Calculated properties

[r2SCAN+U] Rb2BaNpO5 (space group Immm): magnetic moment = 0.00 μB/formula unit
[r²SCAN] Al2Ge2Rb (space group #164): magnetic moment = 0.00 μB/formula unit
[GGA-PBEsol] Cr2NiPt5 (space group #139) (remark: another spin order may be lower): magnetic moment = 5.06 μB/formula unit
[r2SCAN+rVV10] CsMn2Be2As3 (space group P4mm): magnetic moment = 0.00 μB/formula unit
[r²SCAN] Cr2InN3Y6 (space group #12) (remark: not the ground state): magnetic moment = 7.49 μB/formula unit
[r2SCAN+U+rVV10] In2CrSnCl6 (space group P-1): magnetic moment = 0.00 μB/formula unit
[GGA-PBE] Co3FeMnPd3 (space group #99) (remark: another spin order may be lower): magnetic moment = 12.87 μB/formula unit
[r²SCAN] calcite-type scandium borate: magnetic moment = 0.00 μB/formula unit
[BLYP] L21 GaMnRu2 (remark: in its own antiferromagnetic order): magnetic moment = 0.00 μB/formula unit
[r²SCAN] lanthanum(III) selenide (space group #164): magnetic moment = 0.00 μB/formula unit
[r2SCAN+rVV10] AcBaF3Te2 (space group #99): magnetic moment = 0.00 μB/formula unit
[r²SCAN] Ag4BaGa4 (space group #97): magnetic moment = 0.00 μB/formula unit
[r2SCAN+U] BiCaFeO4 (space group #107): magnetic moment = 0.00 μB/formula unit
[r²SCAN] NaTl2MoF6 (space group Fm-3m): magnetic moment = 3.0 μB/formula unit
[r2SCAN+rVV10] HgIn2Se2 (space group #164): magnetic moment = 0.00 μB/formula unit
[r²SCAN] CeMn2 (space group #227): magnetic moment = 0.00 μB/formula unit